First-principles data

crystal, space group, method, result
Cs1 Ga1 H3, C2/m, r²SCAN, total magnetic moment per formula unit 0.00 μB
Fe5 Rh1, C2/m, vdW-DF-C09, magnetic moment 13.90 μB/formula unit